Calculated properties

When Ga3O7P [R3m] is calculated with DFT (r2SCAN), the total magnetic moment per formula unit is 0.00 μB.

When HfFe4Zn intermetallic [F-43m] is calculated with DFT (r2SCAN), the magnetic moment is 7.17 μB per formula unit.

We ran hybrid DFT (HSE06) on LaGa3O6 [C2/c] and found that its net moment per formula unit is 0.00 μB.

When rubidium copper vanadium oxide (Rb2CuVO4) [C2/c] is calculated with DFT (r2SCAN), the net moment per formula unit is 0.00 μB.

When indium nickel fluoride (InNiF6) [R-3] is calculated with hybrid DFT (HSE06) (remark: doubtful: the run may have ended in a false, metastable or unconverged electronic or spin state), the total spin moment is 1.00 μB/formula unit.

When Rb2ZnSnTe4 [C2/c] is calculated with r²SCAN+rVV10, the net moment per formula unit is 0.00 μB.

When Cr3Sr2As2O2 [I4/mmm] is calculated with r²SCAN+rVV10, the total spin moment is 0.00 μB per formula unit.

When nickel phosphide (NiP) [Pbca] is calculated with r²SCAN+rVV10, the total magnetization per formula unit is 0.00 Bohr magnetons.